Computed values

Calculations on the (010) surface of bismuth pyrotitanate (Bi2Ti2O7) in C2/m, monoclinic (outermost layer Bi, subsurface 2 O, from the bulk band edges) with HSE06 yield an E_vac − E_CBM of 2.3 eV.
Calculations on Sr2Zn2O2SeTe in P3m1, trigonal with PBEsol (remark: without LO-TO splitting) yield a highest phonon wavenumber at q = 0 (without LO–TO splitting) of 579 1/cm.
With r2SCAN on a learned potential's paths, we obtain for Sr vacancy (V(Sr)) diffusion in SrGeOSe2 in P212121, orthorhombic (ion charge: 2, path: the easiest that leads in all three directions) an Em (3D) of 1.69 eV.
Calculations on Ba3Hf2O7 in I4/mmm (+1.5% biaxial strain in the (100) plane, other dimensions held) with r2SCAN yield an avg. NN distance rNN of 2.280 Å, a minimum distance from Ba to its nearest neighbors of 2.743 Å and a distance from barium to the furthest atom in its first coordination sphere of 2.993 Å.
Calculations on Mn2CoGa in Imm2, orthorhombic with r2SCAN yield a magnitude of the Ga quadrupole coupling constant of 6.88 MHz and a highest-frequency Ga NQR line of 3.44 MHz.
Calculations on Rb2TlHgCl5 in Cmcm with r2SCAN+rVV10 yield a formation energy of -1.6 eV atom⁻¹.
Calculations on a neutral S vacancy in Pb4SnTeS4 in R3m (S-rich) with r2SCAN yield a ΔEf of 2.2 eV.
With r2SCAN+rVV10, we obtain for CaGe2O5 (10-1) with a ScPO4 (110) overlayer an ideal work of separation of 1.48 J/m2, a shortest nearest-neighbour distance across the interface of 2.05 Å and a dipole potential step across the interface of 2.00 eV.
Calculations on Cs2SrCl4 in Pbam, orthorhombic with r2SCAN+rVV10 yield a magnitude of the Sr quadrupole coupling constant of 35.5 MHz and a highest-frequency Sr NQR line of 5.68 MHz.
Calculations on Ti5Bi in Cmmm, orthorhombic with r2SCAN yield a DOS at EF with SOC of 0.84 per eV per atom.
Calculations on Tl3Sc2US6 in C2/m, monoclinic with r2SCAN yield an energy offset ΔE to the next same-spin valence band of 0.00 eV.
Calculations on MgIr2Zn6 in R-3m, rhombohedral with r2SCAN yield a C11 of 252 GPa, a C12 of 125 GPa, a C13 of 72.4 GPa, a C33 of 288 GPa, a C44 of 50.4 GPa and a C14 of -2.9 GPa.
With r2SCAN+U, we obtain for K2MnU3O11 in R-3c, rhombohedral (temperature: 300 K) a median heat-carrier MFP of 15 nm, a v_median of heat-carrying phonons of 2.4 km/s and a median lifetime of the phonons responsible for heat conduction of 6.1 ps.
With r2SCAN, we obtain for Ba2SrUO6 in R-3 a magnitude of the O quadrupole coupling constant of 0.593 MHz and a highest-frequency O NQR line of 0.163 MHz.
Calculations on C10H5ClF2P2OS in P-1, triclinic with LDA (remark: doubtful) yield a directionally averaged hole effective mass (harmonic mean) of 3.057 m0.
With r2SCAN+rVV10, we obtain for Rb3Ce2PaTe6 in C2/m an occupation n_5f per Pa atom of 2.0, a normalized first moment of the occupied Pa 5f projected density of states about EF of -0.75 eV, an occupation n_5s per Te atom of 1.7, a normalized first moment of the occupied Te 5s projected density of states about EF of -11.54 eV, an occupation n_5p per Te atom of 4.7 and a normalized first moment of the occupied Te 5p projected density of states about EF of -3.20 eV.